formula, space group, theory, energy by which the lowest direct gap exceeds the band gap with the DD-r2SCANH functional [eV]
molybdenum telluride (MoTe2), "R3m, No. 160", DD-r2SCANH with spin-orbit coupling, 0.55
CsCl-type CsH, "Pm-3m, No. 221", DD-r2SCANH with spin-orbit coupling, 0.00
Ra2AcNbO6, C2/m, DD-r2SCANH with spin-orbit coupling, 0.06
beta-Mg2Si, -, DD-r2SCANH, 2.12